Simulation summary

Compound & Space group & Functional & Result \\
\hline
monoclinic lithium manganese iron oxide (LiMnFeO₄) & #9 & r2SCAN+U & volume of the conventional unit cell 542.6 Å³; number of atoms in the cell 56 \\
Y5Al & C2/m & r2SCAN+rVV10 & volume of the conventional unit cell 360.0 Å³; number of formula units Z 2; volume per atom 30.00 Å³ \\
monoclinic iron manganese sulfide (FeMn₂S₄) & #12 & PBEsol & volume of the conventional unit cell (Z = 2) 177.7 Å³ \\
AsSe2 & C2/m & PET-MAD-S 1.6+D3(BJ) (machine-learned potential) & volume of the conventional unit cell (Z = 8) 613.7 Å³ \\
Al & Pm-3n & EAM (force field) & volume of the conventional unit cell (8 atoms) 129.9 Å³; volume per atom 16.23 Å³ \\
perovskite barium stannate & - & BEEF-vdW & volume of the conventional unit cell (Z = 1) 73.64 Å³; volume per atom 14.73 Å³ \\
tetragonal Cd₅Se₄Te & #119 & PET-OMat-S (machine-learned potential) & volume of the conventional unit cell 622.6 Å³; number of formula units Z 2 \\
trigonal mercury bismuth antimonide (HgBiSb) & #156 & HSEsol & volume of the conventional unit cell 88.38 Å³; number of atoms in the cell 3 \\
monoclinic hafnium zirconium titanium oxide (HfZrTi₂O₈) & #6 & PBE & volume of the conventional unit cell 225.5 Å³; number of atoms in the cell 12 \\
tetragonal intermetallic NbPt₂ & #139 & HSE06 & volume of the conventional unit cell (6 atoms) 96.28 Å³ \\
triclinic sodium bismuth sulfide (Na₂BiS₃) & #2 & r2SCAN & volume of the conventional unit cell (12 atoms) 290.6 Å³ \\
double perovskite Ca₂InO₆Ta & - & PBE & volume of the conventional unit cell (20 atoms) 256.6 Å³ \\
hexagonal cerium copper silicide (Ce₂CuSi₃) & #191 & r2SCAN & volume of the conventional unit cell 244.9 Å³; number of atoms in the cell 12; volume per atom 20.41 Å³ \\
Pt2SbTe3 & P-1 & r2SCAN & volume of the conventional unit cell (12 atoms) 303.0 Å³ \\
monoclinic palladium platinum nickel silicide (PdPtNi₂Si₄) & #6 & LDA & volume of the conventional unit cell (8 atoms) 104.6 Å³; volume per atom 13.08 Å³ \\
Au3Cu & I4/mmm & rMS-RPBEl & volume of the conventional unit cell 126.9 Å³; number of formula units Z 2 \\
orthorhombic copper germanium sulfide & #36 & HSE06 & volume of the conventional unit cell 447.8 Å³; number of formula units Z 4; volume per atom 18.66 Å³ \\
anatase-type tin dioxide & #141 & PBE & volume of the conventional unit cell (Z = 4) 173.6 Å³ \\
W4S5Se3 & Pm & PBE+D3(BJ) & volume of the conventional unit cell (12 atoms) 220.2 Å³; volume per atom 18.35 Å³ \\
FrGdTe2 & R-3m & r2SCAN+rVV10 & volume of the conventional unit cell (hexagonal axes, Z = 3) 485.0 Å³ \\
tetragonal lead aluminum niobium oxide (Pb₂AlNbO₆) & #123 & SevenNet-0 (machine-learned potential) & volume of the conventional unit cell 126.8 Å³; number of formula units Z 1; volume per atom 12.68 Å³ \\
tetragonal strontium calcium oxide (SrCaO₂) & #123 & HSE06 & volume of the conventional unit cell (4 atoms) 62.26 Å³ \\
orthorhombic intermetallic TiCoIrAl & #47 & MACE-MPA-0 (machine-learned potential) & volume of the conventional unit cell 54.18 Å³; number of formula units Z 1 \\
orthorhombic intermetallic Mo₂PtRh & #25 & r2SCAN & volume of the conventional unit cell (Z = 1) 59.13 Å³ \\